Calculations on the 119Sn Mössbauer spectrum of SrZn4Sn3 in P4/mmm with r2SCAN yield an average isomer shift relative to CaSnO3 or SnO2 of 1.89 mm/s.

Calculations on the 119Sn Mössbauer spectrum of monoclinic Sr2Ca3Sn4 in P21/c with r2SCAN yield an average isomer shift relative to CaSnO3 or SnO2 of 1.98 mm/s.

With r2SCAN, we obtain for the 119Sn Mössbauer spectrum of tetragonal VNi12Sn3 in P4/mmm an average isomer shift relative to CaSnO3 or SnO2 of 1.38 mm/s.

Calculations on the 119Sn Mössbauer spectrum of SrCa3Sn2 in Pmc21 with r2SCAN yield an average isomer shift relative to CaSnO3 or SnO2 of 1.80 mm/s.

Calculations on the 119Sn Mössbauer spectrum of orthorhombic NiSn2 in Cmce with r2SCAN yield an average isomer shift relative to CaSnO3 or SnO2 of 2.10 mm/s.

With r²SCAN+rVV10, we obtain for the 119Sn Mössbauer spectrum of tetragonal Sn5SbTe4 in I4/m an average isomer shift relative to CaSnO3 or SnO2 of 3.22 mm/s.

Calculations on the 119Sn Mössbauer spectrum of Sn6Te3Se2S in C2/m with r²SCAN+rVV10 yield an average isomer shift relative to CaSnO3 or SnO2 of 3.60 mm/s.

Calculations on the 119Sn Mössbauer spectrum of monoclinic Sr3InSn3 in C2/m with r2SCAN yield an average isomer shift relative to CaSnO3 or SnO2 of 2.07 mm/s.